DFT results

According to r²SCAN+rVV10, SrAs2S4 (P1) has a hole effective mass mh* at 15° to the [110] axis of 0.90 mₑ, a mh* (10° from c*) of 3.3 mₑ and a hole effective mass mh* at 19° to the [1−10] axis of 5.0 mₑ.
At the r²SCAN+rVV10 level, Sr2AlGeP (P21/m) shows a mh* along b of 0.10 mₑ, an effective mass of holes at 7° to the c-axis of 0.82 mₑ and a mh* (7° from a*) of 2.0 mₑ.
At the r²SCAN+rVV10 level, AlCl3 (C2/m) shows a hole effective mass mh* at 3° to the [101] axis of 1.2 mₑ, a mh* along b of 2.4 mₑ and an effective hole mass mh parallel to [10−1] of 3.5 mₑ.
At the r²SCAN+rVV10 level, C4S6 (P21/c) shows a hole effective mass mh* at 19° to the [101] axis of 1.3 mₑ, a mh* along b of 3.0 mₑ and a hole effective mass mh* at 15° to the [10−1] axis of 5.8 mₑ.
At the r²SCAN+rVV10 level, SrGe5Br12 (C2/m) shows a hole effective mass mh* at 25° to the [10−1] axis of 2.6 mₑ, a hole effective mass mh* at 8° to the [101] axis of 2.8 mₑ and a mh* along b of 3.3 mₑ.
According to r²SCAN+U, Ni3MgCa4Si8O24 (C2) has a mh* along b of 10 mₑ, a hole effective mass along [001] of 12 mₑ and an effective mass of holes normal to the (100) plane of 24 mₑ.
At the r²SCAN level, gallium phosphate (GaPO4) (R-3) shows a hole effective mass along [001] of 48 mₑ.
According to r²SCAN+rVV10, C6H4ClN3O4 (P21) has an effective hole mass parallel to a of 2.1 mₑ and a mh* along b of 11 mₑ.
According to r²SCAN, Al2CO (I-42d) has a hole effective mass in the ab plane of 1.8 mₑ and a hole effective mass along [001] of 1.1 mₑ.
At the r²SCAN+rVV10 level, Tl3La2TmS6 (C2/m) shows an out-of-plane hole effective mass (⊥ ab) of 0.25 mₑ, an effective hole mass parallel to a of 0.61 mₑ and a mh* along b of 0.62 mₑ.
At the r²SCAN+rVV10 level, C3H10CdCl3N (Pnma) shows a mh* along b of 5.0 mₑ, an effective hole mass parallel to a of 6.5 mₑ and a hole effective mass along [001] of 12 mₑ.
According to r²SCAN, yttrium orthoaluminate (YAlO3) (Cmcm) has a hole effective mass along [001] of 1.1 mₑ, a mh* along b of 1.6 mₑ and an effective hole mass parallel to a of 1.9 mₑ.
According to r²SCAN, Na3MoN3 (Cc) has a mh* (8° from c*) of 2.7 mₑ, an effective mass of holes at 8° to the a-axis of 8.7 mₑ and a mh* along b of 11 mₑ.
At the r²SCAN+U level, GeVF4 (Pmn21) shows a hole effective mass along [001] of 9.7 mₑ, a mh* along b of 13 mₑ and an effective hole mass parallel to a of 46 mₑ.
At the r²SCAN level, K2WO2(P2O7) (C2/c) shows a mh* (11° from c*) of 35 mₑ.
According to r²SCAN, Tm3HoLi4S8 (R-3m) has a hole effective mass in the ab plane of 2.1 mₑ and a hole effective mass along [001] of 0.46 mₑ.
At the r²SCAN+rVV10 level, xilingolite (Bi2Pb3S6) shows a mh* along b of 0.31 mₑ, an effective mass of holes at 2° to the a-axis of 0.73 mₑ and a mh* (2° from c*) of 8.1 mₑ.
At the r²SCAN level, KAc(SeO3)2 (R-3) shows a hole effective mass in the ab plane of 2.6 mₑ and a hole effective mass along [001] of 0.93 mₑ.
At the r²SCAN+U level, Co2OF3 (Cmcm) shows a hole effective mass along [001] of 5.3 mₑ, a mh* along b of 16 mₑ and an effective hole mass parallel to a of 19 mₑ.
At the r²SCAN+rVV10 level, Bi4O4I3Cl (Amm2) shows a mh* along b of 0.45 mₑ and an effective hole mass parallel to a of 0.73 mₑ.
According to r²SCAN, HgNaRb2F6 (I4/mmm) has a hole effective mass in the ab plane of 9.0 mₑ and a hole effective mass along [001] of 3.5 mₑ.
According to r²SCAN, NpPtBaO6 (P312) has a hole effective mass in the ab plane of 2.8 mₑ and a hole effective mass along [001] of 3.1 mₑ.
According to r²SCAN, Ti2CoRhSb2 (Pm) has a mh* along b of 0.88 mₑ, an effective hole mass parallel to a of 1.1 mₑ and an out-of-plane hole effective mass (⊥ ab) of 16 mₑ.
At the r²SCAN level, YSbO3 (R3m) shows a hole effective mass in the ab plane of 2.1 mₑ and a hole effective mass along [001] of 10 mₑ.